Computed values

We ran r2SCAN+rVV10 on C8H8ClN3S (P-1) and found that its energy above hull is 273 meV/atom, its cohesive energy is 4.75 eV/atom and its density is 1.57 g/cm³.

We ran r2SCAN on Pd7Sb2Y (I4/mmm) and found that its volume is 18.5 Å³ per atom.

When K2S3Te (P2_1/c) is calculated with r2SCAN+rVV10, the band centre from the valence band top (filled shells, S 3p) is -1.21 eV.

When K2O3S (P-3m1) is calculated with r2SCAN shifted to the HSE06 gap, the onset of direct absorption at 1 per μm is 6.56 eV, the theoretical onset above band gap is 0.19 eV, the onset of direct absorption at 10 per μm is 6.59 eV, the direct absorption at 589 nm is 0.00 per μm and the efficiency of an ideal solar cell 0.5 μm thick by direct absorption is 0.0 %.

When the (111) surface of Mg4Ni4RuRh3In4 (P-43m) (no spin) is calculated with r2SCAN, the surface energy is 1.68 J/m².

When BaInRhZn2 (P4/mmm) is calculated with r2SCAN, the states at the Fermi level is 0.48 per eV per atom.

We ran r2SCAN on Co3MnSe4 (P-43m) (T/K = 600) and found that its frequency below which heat is carried (50%) is 37 cm-1 and its frequency below which heat is carried (90%) is 107 cm-1.

We ran r2SCAN shifted to the HSE06 gap with spin–orbit coupling on Ca2K3PaTe6 (C2/m) and found that its theoretical onset above band gap is 0.17 eV, its onset of direct absorption at 10 per μm is 2.55 eV, its direct absorption at 589 nm is 0.00 per μm and its efficiency of an ideal solar cell 0.5 μm thick by direct absorption is 16.5 %.